Computed values

Calculations on Ba2ZnBi5 in I4mm with r2SCAN+rVV10 yield a unscreened plasma energy of free electrons of 4.55 eV, a least unscreened plasma energy over polarisations of 3.47 eV, a lowest plasmon of 10.26 eV, a plasmonic quality −ε1/ε2 at 633 nm of 1.0, a sunlight absorbed by an opaque piece of 33 % and a daylight through a 10 nm film of 36 %.
With DFT (r2SCAN), we obtain for La3Ir2Ga9 in Immm a unscreened plasma energy of free electrons of 2.64 eV, a least unscreened plasma energy over polarisations of 2.10 eV, a lowest plasmon of 14.13 eV, a sunlight absorbed by an opaque piece of 42 %, a daylight through a 10 nm film of 20 % and a width of hyperbolic range of 0.00 eV.
With DFT (r2SCAN), we obtain for calcium zirconium iron silicide (CaZrFe4Si4) in P4/mmm, No. 123 a unscreened plasma energy of free electrons of 3.18 eV, a least unscreened plasma energy over polarisations of 2.93 eV, a lowest plasmon of 17.72 eV, a plasmonic quality −ε1/ε2 at 633 nm of 0.01, a sunlight absorbed by an opaque piece of 46 % and a daylight through a 10 nm film of 31 %.
With DFT (r2SCAN), we obtain for Y6Ni2Bi intermetallic in Immm, No. 71 a unscreened plasma energy of free electrons of 1.47 eV, a least unscreened plasma energy over polarisations of 1.41 eV, a lowest plasmon of 12.86 eV, a sunlight absorbed by an opaque piece of 46 %, a daylight through a 10 nm film of 30 % and a width of hyperbolic range of 0.00 eV.
Calculations on Y6Ag16Al7 intermetallic in Fm-3m, No. 225 with DFT (r2SCAN) yield a unscreened plasma energy of free electrons of 2.12 eV, a lowest plasmon of 11.02 eV, a plasmonic quality −ε1/ε2 at 633 nm of 0.78, a sunlight absorbed by an opaque piece of 35 %, a daylight through a 10 nm film of 34 % and a mean interband ε2 from 800 to 2500 nm of 54.
With DFT (r2SCAN), we obtain for Cu3AsSe4 in I-42m a unscreened plasma energy of free electrons of 1.87 eV, a least unscreened plasma energy over polarisations of 1.72 eV, a lowest plasmon of 17.19 eV, a sunlight absorbed by an opaque piece of 65 %, a daylight through a 10 nm film of 44 % and a width of hyperbolic range of 0.00 eV.
With DFT (r2SCAN), we obtain for SrIn3Ga2 intermetallic in Immm, No. 71 a unscreened plasma energy of free electrons of 4.75 eV, a least unscreened plasma energy over polarisations of 4.24 eV, a lowest plasmon of 11.67 eV, a plasmonic quality −ε1/ε2 at 633 nm of 0.22, a sunlight absorbed by an opaque piece of 30 % and a daylight through a 10 nm film of 15 %.
Calculations on calcium iridium germanide (CaIrGe3) in I4mm, No. 107 with DFT (r2SCAN) yield a unscreened plasma energy of free electrons of 4.20 eV, a least unscreened plasma energy over polarisations of 3.81 eV, a lowest plasmon of 17.17 eV, a plasmonic quality −ε1/ε2 at 633 nm of 0.58, a sunlight absorbed by an opaque piece of 41 % and a daylight through a 10 nm film of 33 %.
Calculations on Zr8Rh3Cu intermetallic in P4/mmm, No. 123 with DFT (r2SCAN) yield a unscreened plasma energy of free electrons of 3.41 eV, a least unscreened plasma energy over polarisations of 2.20 eV, a lowest plasmon of 13.08 eV, a plasmonic quality −ε1/ε2 at 633 nm of 0.02, a sunlight absorbed by an opaque piece of 39 % and a daylight through a 10 nm film of 18 %.
Calculations on HfZr3Ru4 intermetallic in R-3m, No. 166 with DFT (r2SCAN) yield a unscreened plasma energy of free electrons of 4.51 eV, a lowest plasmon of 12.76 eV, a sunlight absorbed by an opaque piece of 46 %, a daylight through a 10 nm film of 22 %, a width of hyperbolic range of 0.00 eV and a mean interband ε2 from 800 to 2500 nm of 29.
With DFT (r2SCAN), we obtain for Ni3AuN in Cmmm a unscreened plasma energy of free electrons of 2.86 eV, a least unscreened plasma energy over polarisations of 2.36 eV, a sunlight absorbed by an opaque piece of 44 %, a daylight through a 10 nm film of 35 %, a width of hyperbolic range of 0.00 eV and a mean interband ε2 from 800 to 2500 nm of 40.
Calculations on YCu2Al intermetallic in R-3m, No. 166 with DFT (r2SCAN) yield a unscreened plasma energy of free electrons of 5.15 eV, a least unscreened plasma energy over polarisations of 3.75 eV, a lowest plasmon of 13.85 eV, a plasmonic quality −ε1/ε2 at 633 nm of 0.49, a sunlight absorbed by an opaque piece of 35 % and a daylight through a 10 nm film of 35 %.
With DFT (r2SCAN), we obtain for Pt2Ag5Au4 intermetallic in P2/m, No. 10 a unscreened plasma energy of free electrons of 5.75 eV, a least unscreened plasma energy over polarisations of 4.04 eV, a plasmonic quality −ε1/ε2 at 633 nm of 0.56, a sunlight absorbed by an opaque piece of 32 %, a daylight through a 10 nm film of 28 % and a width of hyperbolic range of 0.00 eV.
With DFT (r2SCAN), we obtain for strontium rhodium phosphide (SrRh2P2) in I4/mmm, No. 139 a unscreened plasma energy of free electrons of 4.32 eV, a least unscreened plasma energy over polarisations of 3.98 eV, a lowest plasmon of 17.27 eV, a sunlight absorbed by an opaque piece of 50 %, a daylight through a 10 nm film of 41 % and a width of hyperbolic range of 0.00 eV.
With r2SCAN+rVV10, we obtain for Ba7Bi2SbO2 in I4/mmm, No. 139 a unscreened plasma energy of free electrons of 1.82 eV, a least unscreened plasma energy over polarisations of 1.20 eV, a lowest plasmon of 0.96 eV, a width of clear window above plasmon of 0.00 eV, a sunlight absorbed by an opaque piece of 71 % and a daylight through a 10 nm film of 48 %.
Calculations on Ca2CuZn3 intermetallic in Fmmm, No. 69 with DFT (r2SCAN) yield a unscreened plasma energy of free electrons of 6.01 eV, a least unscreened plasma energy over polarisations of 5.82 eV, a lowest plasmon of 11.12 eV, a plasmonic quality −ε1/ε2 at 633 nm of 2.2, a sunlight absorbed by an opaque piece of 22 % and a daylight through a 10 nm film of 48 %.
With DFT (r2SCAN), we obtain for LaYNiIr in Amm2 a unscreened plasma energy of free electrons of 3.99 eV, a least unscreened plasma energy over polarisations of 3.69 eV, a lowest plasmon of 10.76 eV, a sunlight absorbed by an opaque piece of 42 %, a daylight through a 10 nm film of 19 % and a width of hyperbolic range of 0.00 eV.
Calculations on Ca2YAg3 intermetallic in P4/mmm, No. 123 with DFT (r2SCAN) yield a unscreened plasma energy of free electrons of 4.86 eV, a least unscreened plasma energy over polarisations of 4.02 eV, a lowest plasmon of 10.28 eV, a plasmonic quality −ε1/ε2 at 633 nm of 0.69, a sunlight absorbed by an opaque piece of 33 % and a daylight through a 10 nm film of 52 %.
With DFT (r2SCAN), we obtain for La4CuAl intermetallic in P2_1/m, No. 11 a unscreened plasma energy of free electrons of 2.31 eV, a least unscreened plasma energy over polarisations of 2.20 eV, a lowest plasmon of 11.33 eV, a plasmonic quality −ε1/ε2 at 633 nm of 0.45, a sunlight absorbed by an opaque piece of 35 % and a daylight through a 10 nm film of 21 %.
Calculations on Mg8Ag2Au intermetallic in C2/m, No. 12 with DFT (r2SCAN) yield a unscreened plasma energy of free electrons of 6.31 eV, a least unscreened plasma energy over polarisations of 5.52 eV, a lowest plasmon of 9.81 eV, a plasmonic quality −ε1/ε2 at 633 nm of 1.2, a sunlight absorbed by an opaque piece of 20 % and a daylight through a 10 nm film of 22 %.
Calculations on MoCoRu2 intermetallic in P4/mmm, No. 123 with DFT (r2SCAN) yield a unscreened plasma energy of free electrons of 5.45 eV, a lowest plasmon of 10.12 eV, a plasmonic quality −ε1/ε2 at 633 nm of 0.23, a sunlight absorbed by an opaque piece of 28 %, a daylight through a 10 nm film of 7 % and a mean interband ε2 from 800 to 2500 nm of 81.
Calculations on strontium bismuth arsenide (Sr2BiAs2) in P4/mbm, No. 127 with r2SCAN+rVV10 yield a unscreened plasma energy of free electrons of 2.95 eV, a least unscreened plasma energy over polarisations of 2.24 eV, a lowest plasmon of 1.57 eV, a width of clear window above plasmon of 0.00 eV, a plasmonic quality −ε1/ε2 at 633 nm of 0.46 and a sunlight absorbed by an opaque piece of 46 %.
With DFT (r2SCAN), we obtain for Ti2Ni2Cu in P4/mbm a unscreened plasma energy of free electrons of 3.60 eV, a least unscreened plasma energy over polarisations of 3.00 eV, a lowest plasmon of 14.49 eV, a sunlight absorbed by an opaque piece of 42 %, a daylight through a 10 nm film of 18 % and a width of hyperbolic range of 0.00 eV.
Calculations on AgAuCd2 intermetallic in Fm-3m, No. 225 with DFT (r2SCAN) yield a unscreened plasma energy of free electrons of 8.81 eV, a plasmonic quality −ε1/ε2 at 633 nm of 0.63, a sunlight absorbed by an opaque piece of 19 %, a daylight through a 10 nm film of 27 % and a mean interband ε2 from 800 to 2500 nm of 16.